PdAsP (space group Cc), temperature: 300 | r2SCAN | lattice thermal conductivity along c at 300 K by the Boltzmann equation in r2SCAN: 38.18 W/(m K) | rise in the lattice thermal conductivity in r2SCAN at 300 K with one isotope of each element: 4.6 %
Ba2MgPt4In3 (space group P-4m2) | r2SCAN | states at the Fermi level: 0.47 per eV per atom
CoAgAl2 (space group P4/mmm) | r2SCAN | permittivity at 633 nm (ε1): 2.0 | permittivity at 633 nm (ε2): 16
PtNiTe4 (space group P2/m) | vdW-DF-cx | volume: 23 Å³/atom
CaLa2YS4 (space group P2/m) | r2SCAN | shear modulus: 46.6 GPa | Young's modulus: 117 GPa | Poisson ratio: 0.26 | density: 4.69 g/cm³ | hydrostatic bulk modulus: 81.1 GPa | universal anisotropy index: 1.4
SiSeS (space group Ima2), valence-band holes | r2SCAN+SOC | Seebeck coefficient at 900 K (doping 1e+18 per cm³): 759 μV/K | Seebeck coefficient at 900 K (doping 1e+19 per cm³): 561 μV/K | Seebeck coefficient at 900 K (doping 1e+20 per cm³): 363 μV/K | Seebeck coefficient at 900 K (doping 1e+21 per cm³): 166 μV/K
Tl2Cu2HfS4 (space group C2/m) | r2SCAN | volume: 21 Å³/atom
AuAg (space group R-3m) | EAM (force field) | elastic Debye temperature: 197.5 K
scheelite-type ScVO4, Si incorporated on the vanadium sublattice | r2SCAN with HSE06 band edges | emission width at 300 K (electron capture at charge 0): 0.65 eV
Zr5Ge3 (space group P63/mcm) | vdW-DF-cx | formation energy: -0.9 eV/atom
RbK2As (space group Fm-3m) | r2SCAN+rVV10 | distance to the next valence band: 0.00 eV
ScPdAg4 (space group F-43m) | PBEsol | lowest optical phonon at the zone centre (negative if imaginary): -30.09 cm⁻¹
Cu3PO4 (space group I-42m) | r2SCAN | field gradient Vzz (P): -0.06 ×10²¹ V/m² | field gradient's asymmetry (P): 0.00 | field gradient Vzz (O): 8.54 ×10²¹ V/m² | field gradient's asymmetry (O): 0.05 | quadrupole coupling size (O): 5.29 MHz | highest NQR line (O): 1.59 MHz
TcMn3Po4 (space group Pban) | r2SCAN+rVV10 | volume: 30 Å³/atom
P-4m2 Si3Ge(112) [diamond structure (110)] on F-43m CuBr(110) | r2SCAN+rVV10 | work of separation: 1.20 J/m² | shortest distance across: 2.22 Å | interface dipole: 0.10 eV
RbFe2SnBr8 (space group P1) | r2SCAN+U+rVV10 | formation energy: -0.9 eV/atom
Nb6PdPt (space group Pm-3) | r2SCAN | interband ε2 (3 eV): 17 | interband ε2 (5 eV): 12
La2NiSnO6 (space group P4/mmm), at 1.5 GPa | r2SCAN | volume: 13 Å³/atom
GaAsO4 (space group I41md), at 600 K | r2SCAN | cubic forces at classical thermal displacements percent of harmonic: 15 | four phonon percent of heat carrying phonons scattering: 10 | tunnelling percent of conductivity: 13
Lu4PuN5 (space group I4/mmm) | r2SCAN | volume: 14 Å³/atom
Nb3Mo3Al2 (space group Pmm2) | r2SCAN | density: 7.94 g/cm³ | energy above competing phases: 39 meV/atom | cohesive energy: 5.67 eV/atom | states at Fermi level: 0.93 per eV per atom
TaW3 (space group Fm-3m), Ta 4f core level, reference: tantalum, in space group 229 | r2SCAN | binding energy from the Fermi level: 21.97 eV | binding energy shift: 0.37 eV | initial state part of the shift: 0.09 eV | screening part of the shift: 0.27 eV
Fe2Ni3Pt3 (space group Pmmm) | r2SCAN | volume: 13 Å³/atom
Hf5Al2N3 (space group R-3m), [11-20] axis strained uniaxially by -0.5% | HSE06 | density of states within about 0.2 eV of the Fermi level: 0.265 states/eV per atom